Simulation summary

r2SCAN+rVV10 shifted to the HSE06 gap predicts that Na5I4Cl (I4/mmm) has a refractive index in the long-wavelength limit of 1.80, an electronic dielectric constant of 3.25, a refractive index at 589 nm of 1.85, a birefringence Δn at long wavelengths of 0.003, a birefringence at 589 nm of 0.003 and a constringence of 27.
r2SCAN+rVV10 predicts that Ga2Ba4Te2S5 (P4/mbm) has a ΔEf of -1.82 eV/atom.
r2SCAN+rVV10 predicts that the (010) surface of ScPS4 (P-1) (ending in S over S and P, from the bulk band edges) has a surface electron affinity χ of 4.78 eV.
r2SCAN+rVV10 predicts that PaPdI6 (C2/m) has an energy offset ΔE to the next same-spin valence band of 0.40 eV.
r2SCAN+rVV10 gives Sn-119 Moessbauer spectrometry of SnRb2P2 (Ibam) a δIS (Sn, rel. to CaSnO3 or SnO2) of 1.58 mm/s, a Sn quadrupole splitting of 0.15 mm/s, a Sn-site Vzz of -1.78 ×10²¹ V/m² and an EFG asymmetry parameter η at the Sn site of 0.05.
r2SCAN predicts that Ru2Ta3 (Cmmm) has a modulus of rigidity (G) of 85 GPa and an E-modulus of 229 GPa.
r2SCAN+rVV10 gives body-centered tetragonal In (110) grown on trirutile Bi2MgO6 (110) a smallest cross-interface atomic separation of 2.09 angstrom and an interface dipole Δ of -2.39 eV.
r2SCAN gives CaScO5As (C2/c) a pressure coefficient of the band gap dE_g/dP of 15.1 meV/GPa, a calculated change in band gap per unit volumetric strain of -1.42 eV, a calculated change in the smallest direct energy gap per unit volumetric strain of -1.42 eV and a hydrostatic bulk modulus of 93.6 GPa.
HSE06 with spin–orbit coupling gives mobile electrons in β-copper(I) gallium oxide a Seebeck coefficient at 300 K and a carrier concentration of 1e+18 cm⁻³ of -401 μV K⁻¹, a Seebeck coefficient at 300 K and a carrier concentration of 1e+19 cm⁻³ of -211 μV K⁻¹ and a Seebeck coefficient at 300 K and a carrier concentration of 1e+20 cm⁻³ of -67 μV K⁻¹.
r2SCAN gives NiCo3 (P6_3/mmc) a bulk elastic modulus of 228 GPa.
r2SCAN gives HfSc4N4 (I4/m) a calculated Eg of 0.00 eV.
r2SCAN predicts that Sr2PdAu3 (Pmm2) has an interband contribution to ε2 at 0.5 eV of 26, an interband contribution to ε2 at 0.75 eV of 10, an interband contribution to ε2 at 1 eV of 7.2, an interband contribution to ε2 at 1.25 eV of 8.8, an interband contribution to ε2 at 1.5 eV of 12 and an interband contribution to ε2 at 2 eV of 8.8.